DFT results

CdZnMo2N4 [P-3m1] / DFT (r2SCAN) / total magnetic moment per formula unit: 0.00 μB
RhHgCd [Pmmm] / DFT (r2SCAN) / total magnetic moment per formula unit: 0.00 μB
Rb6K2Na3InAl4F24 [R-3m] / DFT (r2SCAN) / total magnetic moment per formula unit: 0.00 μB
YFeB2O6 [R-3] / DSH (remark: not the ground state) / total magnetic moment per formula unit: 5.0 μB